First-principles data

HSE06 hybrid DFT run on Mn2HgCdTe4 [P3m1] (remark: not the ground state) finished: total magnetic moment = 10.0 μB per formula unit
r2SCAN meta-GGA run on Ag4SrSb2 [R-3m] finished: magnetic moment = 0.00 μB/formula unit
r2SCAN meta-GGA run on In3Cd [R-3m] finished: total magnetic moment = 0.00 μB/formula unit
r2SCAN meta-GGA run on Ir2Mo [Pnma] finished: magnetic moment per formula unit = 0.00 μB
r2SCAN meta-GGA run on AuRhZrSc [P4mm] finished: magnetic moment = 0.00 μB per formula unit
r2SCAN meta-GGA run on iron indium sulfide [I-4] (remark: another spin order may be lower) finished: total magnetic moment = 4.00 μB per formula unit
r2SCAN meta-GGA run on Pb2Ag5O6 [P-31m] finished: total magnetic moment per formula unit = 0.00 μB
HSE06 hybrid DFT run on VTiO4 [Pmn2_1] finished: total magnetic moment = 1.00 μB per formula unit
WC run on OsTi2 [P-3m1] finished: magnetic moment = 0.87 μB/formula unit
r²SCAN+rVV10 run on alpha-ZrSi [Pnma] finished: magnetic moment = 0.00 μB/formula unit
r2SCAN meta-GGA run on Zn4CO [P1] finished: net moment per formula unit = 0.00 μB
r²SCAN+rVV10 run on Au3RbSe2 [P-3m1] finished: total spin moment per formula unit = 0.00 μB
r²SCAN+rVV10 run on SnHfSrBaO6 [F-43m] finished: net magnetic moment = 0.00 μB/formula unit
r2SCAN meta-GGA run on CaSrSiSe2S2 [Pnma] finished: total spin moment per formula unit = 0.00 μB
r²SCAN+rVV10 run on Ba3Rh(CN)3 [P63/m] finished: magnetic moment per formula unit = 0.00 μB
BEEF-vdW run on filled skutterudite Ru4PrP12 (remark: 4f moments left out) finished: net moment per formula unit = 0.00 μB